{"compound": "W3Mn3C", "space_group": "No. 227", "method": "r2SCAN + spin-orbit coupling", "orbital moments (spins along a, W) [μB]": -0.004}
{"compound": "CrPt6Zn", "space_group": "No. 123", "method": "r2SCAN + spin-orbit coupling", "orbital moments (spins along c, Cr) [μB]": 0.083}
{"compound": "L12 Ni3Cu", "method": "r2SCAN + spin-orbit coupling", "orbital moments (spins along a, Ni) [μB]": 0.044, "orbital moments (spins along a, Cu) [μB]": 0.002}
{"compound": "CrMnB3", "space_group": "No. 63", "method": "r2SCAN + spin-orbit coupling", "orbital moments (spins along c, Cr) [μB]": -0.012}
{"compound": "MgAlVO4", "space_group": "No. 74", "method": "r2SCAN + spin-orbit coupling", "orbital moments (spins along [−0.02 0 1], V) [μB]": -0.038, "orbital moments (spins along b, V) [μB]": -0.028}
{"compound": "Nb2MoCo", "space_group": "P4/mmm", "method": "r2SCAN + spin-orbit coupling", "orbital moments (spins along c, Co) [μB]": 0.063, "orbital moments (spins along a, Co) [μB]": 0.063}
{"compound": "SrMnO2Cl", "space_group": "No. 63", "method": "r2SCAN + spin-orbit coupling", "orbital moments (spins along b, Mn) [μB]": -0.017}
{"compound": "Zr2V3Fe", "space_group": "R-3m", "method": "r2SCAN + spin-orbit coupling", "orbital moments (spins along c, Zr) [μB]": -0.001, "orbital moments (spins along c, V) [μB]": -0.012, "orbital moments (spins along a, Zr) [μB]": 0.003}
{"compound": "TaVRh2", "space_group": "No. 123", "method": "r2SCAN + spin-orbit coupling", "orbital moments (spins along c, Ta) [μB]": -0.003, "orbital moments (spins along b, Ta) [μB]": -0.001, "orbital moments (spins along b, V) [μB]": 0.000}
{"compound": "NiCoVS4", "space_group": "No. 74", "method": "r2SCAN + spin-orbit coupling", "orbital moments (spins along c, Co) [μB]": 0.025, "orbital moments (spins along c, V) [μB]": -0.017, "orbital moments (spins along a, Co) [μB]": 0.020, "orbital moments (spins along a, V) [μB]": -0.022}
{"compound": "Sr2TaVO6", "space_group": "No. 87", "method": "r2SCAN + spin-orbit coupling", "orbital moments (spins along c, V) [μB]": 0.000}
{"compound": "Na2VAs2", "space_group": "No. 72", "method": "r2SCAN + spin-orbit coupling", "orbital moments (spins along c, V) [μB]": -0.037}
{"compound": "VFe14Al", "space_group": "No. 65", "method": "r2SCAN + spin-orbit coupling", "orbital moments (spins along c, V) [μB]": -0.025, "orbital moments (spins along a, V) [μB]": -0.026}
{"compound": "FePt2Au", "space_group": "No. 166", "method": "r2SCAN + spin-orbit coupling", "orbital moments (spins along c, Fe) [μB]": 0.074}
{"compound": "V2Cr2Al", "space_group": "R-3m", "method": "r2SCAN + spin-orbit coupling", "orbital moments (spins along c, V) [μB]": -0.015, "orbital moments (spins along a, V) [μB]": -0.022}
{"compound": "Sr2CaRhO6", "space_group": "No. 225", "method": "r2SCAN + spin-orbit coupling", "orbital moments (spins along a, O) [μB]": 0.004}
{"compound": "AuTi2S4", "space_group": "No. 227", "method": "r2SCAN + spin-orbit coupling", "orbital moments (spins along a, Au) [μB]": 0.008, "orbital moments (spins along a, Ti) [μB]": -0.005}
{"compound": "V4FeGe3", "space_group": "No. 140", "method": "r2SCAN + spin-orbit coupling", "orbital moments (spins along c, V) [μB]": -0.018, "orbital moments (spins along a, V) [μB]": -0.017}
{"compound": "V2RuIr", "space_group": "No. 63", "method": "r2SCAN + spin-orbit coupling", "orbital moments (spins along b, V) [μB]": 0.013, "orbital moments (spins along b, Ru) [μB]": -0.003, "orbital moments (spins along b, Ir) [μB]": -0.004, "orbital moments (spins along a, V) [μB]": 0.001, "orbital moments (spins along a, Ru) [μB]": 0.002}
{"compound": "NbNiSi2", "space_group": "P4/nmm", "method": "r2SCAN + spin-orbit coupling", "orbital moments (spins along c, Ni) [μB]": 0.028, "orbital moments (spins along a, Nb) [μB]": 0.000}
{"compound": "Y12Co6Pb", "space_group": "No. 204", "method": "r2SCAN + spin-orbit coupling", "orbital moments (spins along a, Y) [μB]": -0.004, "orbital moments (spins along a, Co) [μB]": 0.044}
{"compound": "KBiCuCl6", "space_group": "No. 5", "method": "r2SCAN + spin-orbit coupling", "orbital moments (spins along b, Cu) [μB]": 0.027, "orbital moments (spins along [0.70 0 1], Cu) [μB]": 0.027}
{"compound": "Ca2LaNi8Pt", "space_group": "No. 166", "method": "r2SCAN + spin-orbit coupling", "orbital moments (spins along c, La) [μB]": -0.003, "orbital moments (spins along c, Pt) [μB]": 0.012, "orbital moments (spins along a, Pt) [μB]": 0.018}
{"compound": "Cs2KCrBr6", "space_group": "No. 225", "method": "r2SCAN + spin-orbit coupling", "orbital moments (spins along [1 1 −1], Cr) [μB]": 0.013, "orbital moments (spins along [1 −1 0], Cr) [μB]": 0.013}
{"compound": "TiVAl", "space_group": "No. 194", "method": "r2SCAN + spin-orbit coupling", "orbital moments (spins along c, V) [μB]": -0.019, "orbital moments (spins along a, V) [μB]": -0.022}
{"compound": "RbSnVCl6", "space_group": "P312", "method": "r2SCAN + spin-orbit coupling", "orbital moments (spins along c, V) [μB]": -0.022, "orbital moments (spins along [1 −1 0], V) [μB]": -0.040}
{"compound": "VCrIr6", "space_group": "No. 187", "method": "r2SCAN + spin-orbit coupling", "orbital moments (spins along c, Cr) [μB]": 0.084, "orbital moments (spins along a, Cr) [μB]": 0.069}
{"compound": "CaCo4Zn8", "space_group": "No. 139", "method": "r2SCAN + spin-orbit coupling", "orbital moments (spins along c, Co) [μB]": 0.060, "orbital moments (spins along a, Co) [μB]": 0.069}
{"compound": "W2FeB2", "space_group": "No. 71", "method": "r2SCAN + spin-orbit coupling", "orbital moments (spins along a, W) [μB]": -0.011, "orbital moments (spins along a, Fe) [μB]": 0.150}
{"compound": "Fe2Rh5Sn", "space_group": "No. 55", "method": "r2SCAN + spin-orbit coupling", "orbital moments (spins along c, Fe) [μB]": 0.060}
{"compound": "MnPt2Te6", "space_group": "No. 12", "method": "r2SCAN + spin-orbit coupling", "orbital moments (spins along [−0.59 0 1], Mn) [μB]": 0.051, "orbital moments (spins along b, Mn) [μB]": 0.035}
{"compound": "K3Na3CrBr8", "space_group": "No. 12", "method": "r2SCAN + spin-orbit coupling", "orbital moments (spins along [0.97 0 1], Cr) [μB]": -0.007}